We ran rev-vdW-DF2 on C6H16Al2Cl4N2 [P-1] and found that its volume of the unit cell (30 atoms) is 339.1 Å³.
We ran r2SCAN on Y20Ge12C [P2/m] and found that its volume of the conventional unit cell is 808.5 Å³ and its number of atoms in the cell is 33.
We ran PET-OMAD-S (machine-learned potential) on B5PN2Sb2 [I-4m2] and found that its cell volume is 223.4 Å³ and its number of atoms in the cell is 20.
When Zn5CdBe2S4Te4 [Cm] is calculated with PET-OMAD-S+D3(BJ) (machine-learned potential), the conventional cell volume is 701.9 Å³ and the number of atoms in the cell is 32.